Computed values

## tetragonal PdNiGe (P4/nmm, tetragonal), uniaxial [110] strain of +1%
DFT-r2SCAN results
average lateral strain: -0.274 %

## 2H-tungsten(IV) telluride (P63/mmc, hexagonal), uniaxial [0001] strain of -0.8%
r2SCAN+rVV10 results
average lateral strain: 0.055 %

## trigonal PdAg2Cu3Sn6 (P3m1, trigonal), uniaxial [0001] strain of -1%
DFT-r2SCAN results
average lateral strain: 0.285 %

## hexagonal Bi2Si3O9 (P63/m, hexagonal), uniaxial [1-100] strain of +1.2%
DFT-r2SCAN results
average lateral strain: -0.252 %

## Ru4FeAl3 (P4/mmm), -2.25% uniaxial strain along [001]
DFT-PBEsol results
average lateral strain: 0.746 %

## chalcopyrite AgInSe2 (I-42d), -4.5% uniaxial strain along [110]
DFT-HSE06 results
average lateral strain: 1.559 %

## WNi7 (P-6m2), -1.5% uniaxial strain along [1-100]
DFT-r2SCAN results
average lateral strain: 0.487 %

## tetragonal Ta2Co (I4/mcm, tetragonal), uniaxial [110] strain of +1.5%
DFT-r2SCAN results
average lateral strain: -0.548 %

## ilmenite-type nickel titanium trioxide, uniaxial [0001] strain of -1%
DFT-HSE06 results
average lateral strain: 0.226 %

## hexagonal Hf6NiGa2 (P-62m, hexagonal), uniaxial [0001] strain of -1%
DFT-r2SCAN results
average lateral strain: 0.261 %